AlB2-type uranium diboride
functional: r2SCAN+D3
net magnetic moment: 1.15 μB/formula unit

Ir2Ga [Pmma]
functional: DFT-r2SCAN
net magnetic moment: 0.00 μB/formula unit

CaCuO2 [I4_1/amd, #141]
functional: r2SCAN+U
net magnetic moment: 0.00 μB/formula unit

AlTe (aluminium monotelluride) [R3m, #160]
functional: HSE06+D3
net magnetic moment: 0.00 μB/formula unit

NaCl-type erbium monosulfide
functional: PBEsol+SOC
remark: not the ground state
net magnetic moment: 2.17 μB/formula unit

NbICl4 [C2/c, #15]
functional: r2SCAN+rVV10
net magnetic moment: 0.00 μB/formula unit

LiH (lithium hydride) [F-43m, #216]
functional: DFT-r2SCAN
net magnetic moment: 0.00 μB/formula unit

La2Fe4AlSi3 [Amm2, #38]
functional: DFT-r2SCAN
remark: the magnetic order is undecided
net magnetic moment: 0.00 μB/formula unit

KInSb4 [Fdd2, #43]
functional: DFT-r2SCAN
net magnetic moment: 0.00 μB/formula unit

Ba2LaTaO6 [P21]
functional: DFT-HSE06
net magnetic moment: 0.00 μB/formula unit

CdGaON [Pca2_1, #29]
functional: r2SCAN+rVV10
net magnetic moment: 0.00 μB/formula unit

Mn4Se3S [R-3m, #166]
functional: r2SCAN+rVV10
net magnetic moment: 0.00 μB/formula unit